We ran r2SCAN+rVV10 on neutral antisite Mo on the Se sublattice (Mo_Se) (site 8 of 8) in Mo₂WTaSe₈ [Cm] (24-atom host supercell) and found that its average outward displacement of the defect's nearest neighbors is -0.074 Å and its maximum displacement of a host atom from its unrelaxed position is 0.111 Å.
When neutral antisite Al on the Ga sublattice (Al_Ga) (next to 4 Sb) in AlGa₄As₂Sb₃ [Cm] (30-atom host supercell) is calculated with r2SCAN meta-GGA, the average outward displacement of the defect's nearest neighbors is 0.013 Å and the maximum displacement of a host atom from its unrelaxed position is 0.014 Å.